First-principles data

Q: What does r2SCAN+rVV10 give for BaHfN2 (001) with a KZnF3 (100) overlayer, coincidence cell 2?
A: The ideal work of separation is 1.41 J m-2, the shortest distance across the interface is 1.88 angstrom and the potential step due to the interface dipole is 2.18 eV.

Task: estimate the r²SCAN result for LiMn2Al8 (P21/c).
Answer: formation energy -0.05 eV per atom

Q: What does r2SCAN+U give for AgNi2AuO4 (P-6m2)?
A: The mean atomic volume is 11.5 Å^3/atom.

Task: estimate the r2SCAN+rVV10 with HSE06 band edges result for I4/mmm La2O2Te(101) on Pnma SrY2O4(100).
Answer: valence band offset Ev(film) − Ev(substrate) 2.17 eV and conduction band offset Ec(film) − Ec(substrate) -0.511 eV

Q: What does r²SCAN give for Pt9Al2Sn (No. 123)?
A: The R(450 nm) is 64 %, the R(550 nm) is 63 %, the R(633 nm) is 64 % and the R(650 nm) is 64 %.

Task: estimate the GGA-PBEsol result for TaNO (C2/m) (-1.6% biaxial strain in the (001) plane).
Answer: minimum optical phonon frequency ω_min at the Γ point (imaginary modes negative) 78.75 cm^-1, ε∞ (isotropic average) 7.416 and direction-averaged n(0) 2.723

Q: What does r²SCAN give for CrMnFe (No. 164)?
A: The magnetic moment per atom is 0.00 μB/atom.

In the lab, MnTe (hexagonal, P63/mmc) shows a density of 6 g/cm³ (298 K).
Q: What does GGA-PBEsol give for manganese telluride (No. 194)?
A: The density is 7.173 g/cm3.

Task: estimate the r²SCAN result for the (11-21) surface of NbMnGe (P-62m) (remark: on the MnGe side of (11−21), nearest to Nb).
Answer: Ea(H2* dissociation, r2SCAN) 0.01 eV and r2SCAN saddle-point energy for H2 dissociation -0.62 eV

Q: What does r2SCAN shifted to the HSE06 gap give for CaAg2GeS4 (I-42m)?
A: The no(589 nm) is 2.75 and the real part of the refractive index for E ∥ c at 589 nm is 2.46.

Q: What does r²SCAN give for Sc3Cu2Ge4 (C2/m)?
A: The elastic modulus c11 is 143 GPa, the elastic modulus c12 is 93.7 GPa, the elastic modulus c13 is 51.2 GPa, the elastic modulus c22 is 196 GPa, the elastic modulus c23 is 49.2 GPa and the elastic modulus c33 is 224 GPa.

Task: estimate the r2SCAN+rVV10 result for Cd(0001) on S-ended Ti2SC(0001) (211 MAX structure).
Answer: ideal work of separation 1.18 J m-2, work of adhesion Wad (at most 2γ_metal) 0.92 J m-2, Young contact angle θY 0 degrees and vertical distance across the interface 2.74 angstrom

Task: estimate the r²SCAN result for LaYV2O8 (No. 119) (remark: signs depend on the cell's orientation).
Answer: piezoelectric matrix element e15 (stress-charge form) 0.07 C/m2 and piezoelectric matrix element e31 (stress-charge form) -0.08 C/m2

Q: What does DD-r2SCANH give for C5H13Cl3N2Zn (No. 4)?
A: The calculated bandgap energy is 8.70 eV.

Task: estimate the r2SCAN with HSE06 band edges result for a substitutional Li impurity at the Cd site in cadmium pyroborate (No. 2) (2i site at (0.23, 0.35, 0.09)) (remark: further charges may be stable).
Answer: (-/0) thermodynamic transition level above the valence band edge 1.41 eV and (-/0) thermodynamic transition level below the conduction band edge 2.95 eV

Task: estimate the r²SCAN result for Cu2SnS3 (Cc).
Answer: elastic modulus c44 24.4 GPa, elastic modulus c55 25.6 GPa, elastic modulus c66 34.9 GPa, elastic modulus c15 11.8 GPa, elastic modulus c25 -11.1 GPa and elastic modulus c35 -0.4 GPa